[LDA] CdCN2 (space group R-3m): lowest zone-center optical phonon frequency (negative if imaginary) = 202.2 cm^-1, orientationally averaged electronic relative permittivity εr,∞ = 4.709, polarization-averaged long-wavelength refractive index = 2.170, ne − no = 0.755